First-principles data

HSE06 run on substitutional N on the Si site at the NiSi(212)/Si(001) interface, 1.69×10¹⁴ per cm² (remark: another sort of site lies lower; the contact is strongly strained; an idealized interface; the same calculation in r2SCAN failed its lab check) finished: energy difference ΔE (substitutional site in the 3rd Si atomic plane minus main interfacial site) = 0.06 eV, energy for Si-site substitution in the second atomic layer of Si with respect to the main interfacial site = 0.00 eV, energy of the interstitial configuration at the interface, measured from the primary interface site = -1.01 eV, energy change on moving the impurity from the main interface site to the Si site in the bulk of NiSi = 3.10 eV
HSE06 run on interstitial bromine at the interface of silicon grown on (001)-oriented Si0.75Ge0.25, 1.66×10¹⁴ per cm² (remark: the alloy is an ordered stand-in) finished: energy change on moving from the main interface site to an interstitial site in the interior of Si0.75Ge0.25 = 0.00 eV, energy of the interstitial configuration at the interface, measured from the primary interface site = 0.00 eV, interstitial energy in the silicon interior with respect to the main interface site = 0.04 eV